Calculated properties

ZnTe, (001) biaxial strain, ε = +0.8% by PBE+D3(BJ) => strain-induced change in total energy 0.700 meV per atom, average in-plane stress (tensile positive) 0.484 GPa
GaBAs2 in R3m, no. 160, (0001) biaxial strain, ε = -1.5% by PBE+D4 => strain-induced change in total energy 5.548 meV per atom, average in-plane stress (tensile positive) -3.228 GPa